{"compound": "Mn2FeNi2", "space_group": "C2/m, #12", "method": "MACE-MPA-0 (machine-learned potential)", "unit cell volume (10 atoms) [Å³]": 112.4}
{"compound": "SnNbO3F", "space_group": "P21/c, #14", "method": "r²SCAN+rVV10", "unit cell volume (24 atoms) [Å³]": 332.9}
{"compound": "RbNaNpCl5", "space_group": "C2/c", "method": "r²SCAN+rVV10", "unit cell volume [Å³]": 1037, "number of formula units Z": 4, "volume per atom [Å³]": 32.40}
{"compound": "2H-tungsten telluride", "method": "LDA", "unit cell volume (Z = 2) [Å³]": 144.3}
{"compound": "TiWGe4", "space_group": "F222", "method": "MACE-MPA-0 (machine-learned potential)", "unit cell volume (Z = 4) [Å³]": 376.0}
{"compound": "Hf3Co3Ni3In2Ga", "space_group": "Imm2", "method": "PBEsol", "unit cell volume (24 atoms) [Å³]": 343.0}
{"compound": "CaIr2Zn2", "space_group": "P4/nmm, #129", "method": "r2SCAN", "unit cell volume [Å³]": 175.6, "number of formula units Z": 2, "volume per atom [Å³]": 17.56}
{"compound": "Cu4Zn3Ga", "space_group": "P4/mmm", "method": "r2SCAN", "unit cell volume (Z = 1) [Å³]": 100.7}
{"compound": "ScGa3N4", "space_group": "Pm-3m, #221", "method": "PBE", "unit cell volume [Å³]": 82.82, "number of formula units Z": 1}
{"compound": "SrLuMn4O7", "space_group": "Cc", "method": "PBE+U", "unit cell volume [Å³]": 712.4, "number of formula units Z": 4, "volume per atom [Å³]": 13.70}
{"compound": "SrGa2O3S", "space_group": "P-31c, #163", "method": "r²SCANh", "unit cell volume [Å³]": 453.3, "number of formula units Z": 4}
{"compound": "AlMo", "space_group": "Cmmm", "method": "PET-OMat-S (machine-learned potential)", "unit cell volume [Å³]": 190.2, "number of formula units Z": 6}
{"compound": "NaLiLa2S4", "space_group": "Imma, #74", "method": "r2SCAN", "unit cell volume [Å³]": 797.1, "number of formula units Z": 4}
{"compound": "herzenbergite (tin(II) sulfide)", "method": "MS2", "unit cell volume (8 atoms) [Å³]": 191.7}
{"compound": "PdV2O6", "space_group": "C2/c, #15", "method": "r²SCAN+U", "unit cell volume [Å³]": 501.8, "number of formula units Z": 4, "volume per atom [Å³]": 13.94}
{"compound": "LiBrF", "space_group": "I4/mmm, #139", "method": "PET-MAD-S 1.6+D3(BJ) (machine-learned potential)", "unit cell volume (12 atoms) [Å³]": 205.3}
{"compound": "BaTlH3", "space_group": "Pm-3m, #221", "method": "r²SCAN+rVV10", "unit cell volume [Å³]": 86.10, "number of formula units Z": 1, "volume per atom [Å³]": 17.22}
{"compound": "Tl2In", "space_group": "P21/m, #11", "method": "optB86b-vdW", "unit cell volume [Å³]": 172.8, "number of atoms in the cell": 6, "volume per atom [Å³]": 28.80}
{"compound": "CoPtCu", "space_group": "Imm2", "method": "HSE06", "unit cell volume (6 atoms) [Å³]": 80.99}
{"compound": "CeRuSn", "space_group": "C2/m", "method": "r2SCAN", "unit cell volume (Z = 4) [Å³]": 274.6, "volume per atom [Å³]": 22.88}
{"compound": "SnCO4", "space_group": "P2, #3", "method": "SevenNet-0 (machine-learned potential)", "unit cell volume (Z = 3) [Å³]": 202.9}
{"compound": "LaCoGe", "space_group": "P4/nmm, #129", "method": "r2SCAN", "unit cell volume (6 atoms) [Å³]": 127.0}
{"compound": "Mo2TcB2", "space_group": "P4/mbm, #127", "method": "r2SCAN", "unit cell volume (Z = 2) [Å³]": 110.9}
{"compound": "Mn3BiI3", "space_group": "Pm, #6", "method": "PBEsol", "remark": "not the ground state", "unit cell volume (Z = 1) [Å³]": 242.4}